| crystal | space group | functional | Debye sound velocity [km s⁻¹] | highest acoustic velocity v_max over all propagation directions [km s⁻¹] | slowest speed of sound in any crystal direction [km s⁻¹] | polycrystalline acoustic impedance [MRayl] | minimum lattice thermal conductivity at 300 K (Cahill model) [W m⁻¹ K⁻¹] |
|---|---|---|---|---|---|---|---|
| AcTaO4 | P21/c | DFT-r2SCAN | 2.63 | 4.93 | 1.93 | 43.2 | 0.82 |